First-principles data

DFT-r2SCAN run on Mg5Ag3 (I4/mmm) finished: Im ε_inter at ħω = 3 eV = 6.1, Im ε_inter at ħω = 5 eV = 1.4
r2SCAN+rVV10 run on Hg2InCl (Cmcm) finished: avg. Bader charge (Hg) = -0.03 e, avg. Bader charge (In) = 0.79 e, avg. Bader charge (Cl) = -0.73 e
DFT-r2SCAN run on Ni3InSnS2 (R-3m) finished: bulk modulus B = 79.7 GPa
r2SCAN+U run on AgCuCrF6 (C2/c) finished: energy offset ΔE to the next same-spin valence band = 0.00 eV
r2SCAN + SOC run on ScCo4Pd (F-43m) finished: m_orb(Sc) for M ∥ a = -0.011 μB, m_orb(Co) for M ∥ a = 0.079 μB, m_orb(Pd) for M ∥ a = 0.031 μB
r2SCAN+rVV10 run on P63mc BeO(10-10) on Pm-3m RuAl(100) (remark: an idealized interface; this method failed its lab check) finished: static (relaxed-ion) inverse interfacial capacitance = -1.2 m²/F, added EOT (electronic + ionic response) = -0.4 Å
r2SCAN+U run on PbCrSbO6 (P-31c) finished: energy offset ΔE to the next same-spin valence band = 0.00 eV
DFT-HSE06 run on Ca2AuZn2 (Immm) finished: N(E) within ~0.2 eV of EF = 0.495 states/eV per atom, Hill shear modulus = 24.42 GPa, Hill-averaged Young's modulus = 62.31 GPa, VRH Poisson's ratio = 0.276, longitudinal sound velocity vl (polycrystalline) = 3.682 km s⁻¹, aggregate shear-wave velocity VS = 2.050 km s⁻¹
DFT-r2SCAN run on NdMgPt (P-62m), (10-10)-oriented surface, Nd-terminated, with Pt beneath finished: electron work function = 2.9 eV
DFT-r2SCAN run on Y3Mg3IrPtCu (P-6) finished: Y 4d projected DOS at the Fermi level (states/eV per Y atom) = 1.27, Ir 5d projected DOS at the Fermi level (states/eV per Ir atom) = 0.36, Pt 5d projected DOS at the Fermi level (states/eV per Pt atom) = 0.17, Cu 3d projected DOS at the Fermi level (states/eV per Cu atom) = 0.092
DFT-r2SCAN run on Sc4Pd15Bi (P4/mmm) finished: Sc 3d projected DOS at the Fermi level (states/eV per Sc atom) = 0.31, Pd 4d projected DOS at the Fermi level (states/eV per Pd atom) = 0.35, Bi 6s projected DOS at the Fermi level (states/eV per Bi atom) = 0.019, Bi 6p projected DOS at the Fermi level (states/eV per Bi atom) = 0.32
DFT-r2SCAN run on SrAg2TiS4 (I222) finished: Pugh's ratio B/G = 3.40, longitudinal wave velocity = 3.85 km s⁻¹, transverse wave speed cT = 1.77 km s⁻¹, mean sound velocity vm = 1.99 km s⁻¹, Debye temperature = 209 K, κL,min = 0.51 W/(m K)
r2SCAN+rVV10 with HSE06 band edges run on Na2S(111) [Fm-3m]/CaI2(0001) [P-3m1] finished: valence-band offset (film minus the substrate) = 2.29 eV, conduction-band offset (film minus the substrate) = 1.59 eV
HSE06 + SOC run on Bi6GeTe10 (R-3m) finished: S (undoped, τ ∝ 1/DOS, 300 K) = -33 μV K⁻¹, S (undoped, τ ∝ 1/DOS, 600 K) = -43 μV K⁻¹, S (undoped, τ ∝ 1/DOS, 900 K) = -54 μV K⁻¹
DFT-r2SCAN run on Hg3(AsO4)2 (P2_1/c) finished: energy above the convex hull = 0.0 meV atom⁻¹, cohesive energy per atom = 3.24 eV per atom, ρ = 7.58 g/cc, formation enthalpy with spin-orbit coupling = -0.939 eV per atom; vs experimental value: formation enthalpy -1271 kJ/mol, or -1.0133 eV/atom (298 K)
DFT-r2SCAN run on Y3Zn2Si4 (C2/m) finished: unscreened intraband plasma energy = 3.71 eV, minimum unscreened ħω_p over polarizations = 3.23 eV, ħω of the lowest plasmon = 15.36 eV, αs (opaque sample) = 46 %, luminous transmittance of a 10 nm thick film = 21 %, width of the energy range where the principal components of Re ε differ in sign = 0.00 eV